- Tl2Lu2SnS5 (R3m): r2SCAN+rVV10 total magnetic moment per formula unit 0.00 μB
- HoPd2Ge (Pnma): DFT-r2SCAN (remark: 4f moments left out) total spin moment per formula unit 0.00 μB
- 3R-ZrCl2: r2SCAN+rVV10 magnetic moment 0.00 μB per formula unit
- LiLuWO5 (No. 14): DFT-HSE06 total magnetic moment 0.00 μB per formula unit
- ReGa3 (No. 65): DFT-PBE magnetic moment per formula unit 0.00 μB
- TiSi5N8 (No. 6): DFT-r2SCAN magnetic moment per formula unit 0.00 μB
- Eu2IrGa3 (No. 194): PBE+U (remark: other calculations of this phase find no net moment) net magnetic moment 14.30 μB per formula unit
- Y3In5O12 (No. 230): DFT-r2SCAN magnetic moment 0.00 μB per formula unit
- Ba3Pd6In5 (Immm): DFT-r2SCAN total spin moment per formula unit 0.00 μB
- α-TeVO4: DFT-HSE06 magnetic moment 1.00 μB/formula unit
- LiAl3V2S8 (No. 44): DFT-r2SCAN (remark: the magnetic order is undecided) total spin moment 4.00 μB per formula unit
- BaAg2MoS4 (No. 23): DFT-HSE06 (remark: not the ground state) magnetic moment 2.0 μB per formula unit
- Mn6ZnAlC2 (No. 123): WC (remark: another spin order may be lower) magnetic moment per formula unit 9.19 μB
- C6H2O2Cl4 (No. 14): r2SCAN+D4 magnetic moment per formula unit 0.00 μB
- SnS (No. 62): vdW-DF-cx total magnetic moment 0.00 μB/formula unit
- Ir3Co4Ru (No. 8): DFT-HSE06 (remark: another spin order may be lower) net magnetic moment 9.85 μB per formula unit